Calculations on Zr3S (Cm, No. 8) with DFT-r2SCAN yield a magnetic moment of 0.00 μB/formula unit.
With r2SCAN+U, we obtain for perovskite calcium ferrate(IV) (Pnma, No. 62) a magnetic moment of 4.0 μB/formula unit.
Calculations on Pt5Ni4 (C2/m, No. 12) with r2SCAN+rVV10 yield a magnetic moment of 5.62 μB/formula unit.
Calculations on Nd3Pd5Sn5 (C2/m, No. 12) with DFT-r2SCAN (remark: 4f moments left out) yield a magnetic moment of 0.00 μB/formula unit.
With r2SCAN+rVV10, we obtain for CsCdAl2As3 (Ama2) a magnetic moment of 0.00 μB/formula unit.
Calculations on Cs2TlMn2Cl7 (I4/mmm, No. 139) with r2SCAN+U+rVV10 yield a magnetic moment of 0.00 μB/formula unit.
Calculations on Hf2NSe2 (P-3m1, No. 164) with r2SCAN+rVV10 yield a magnetic moment of 0.00 μB/formula unit.
Calculations on CeGa4 (Imma, No. 74) with DFT-r2SCAN yield a magnetic moment of 0.00 μB/formula unit.
Calculations on Zr3FeCo8 (R3m) with DFT-r2SCAN yield a magnetic moment of 12.70 μB/formula unit.
With DFT-r2SCAN, we obtain for Ti3Mo2N6 (R-3m, No. 166) a magnetic moment of 0.00 μB/formula unit.
Calculations on WCo3 (I4/mmm, No. 139) with DFT-PBEsol yield a magnetic moment of 0.34 μB/formula unit.
Calculations on CaLuPt2P2 (P6_3/mmc, No. 194) with DFT-r2SCAN yield a magnetic moment of 0.00 μB/formula unit.
With WC, we obtain for chromium(II,III) fluoride (C2/c, No. 15) (remark: other calculations of this phase find no net moment) a magnetic moment of 7.0 μB/formula unit.
Calculations on SrCu16Be7Ge7SiSe32 (P-42m) with DFT-HSE06 yield a magnetic moment of 0.00 μB/formula unit.
Calculations on Ti2Si2O7 (C2/m, No. 12) with DFT-HSE06 yield a magnetic moment of 0.00 μB/formula unit.
Calculations on GdPtSi (I4_1md, No. 109) with DFT-r2SCAN (remark: other calculations of this phase find no net moment) yield a magnetic moment of 7.31 μB/formula unit.
Calculations on Rb2SnCl2F2 (Pnma, No. 62) with r2SCAN+rVV10 yield a magnetic moment of 0.00 μB/formula unit.
With DFT-r2SCAN, we obtain for TlScZrS6 (C2/m, No. 12) a magnetic moment of 0.00 μB/formula unit.
Calculations on Rb2MgI2Cl2 (I4/mmm, No. 139) with r2SCAN+rVV10 yield a magnetic moment of 0.00 μB/formula unit.
With PW91, we obtain for Sc2CoSiN4 (P-6m2, No. 187) (remark: another spin order may be lower) a magnetic moment of 1.32 μB/formula unit.
Calculations on HfNbTi2O8 (Cmm2) with DFT-PBEsol (remark: another spin order may be lower) yield a magnetic moment of 0.80 μB/formula unit.
With rev-vdW-DF2, we obtain for WReS4 (P-6m2, No. 187) a magnetic moment of 0.50 μB/formula unit.
With DFT-r2SCAN, we obtain for DyNiSi (Pnma) (remark: 4f moments left out) a magnetic moment of 0.00 μB/formula unit.
With r2SCAN+rVV10, we obtain for CaHAsO4·2H2O (Cc) a magnetic moment of 0.00 μB/formula unit.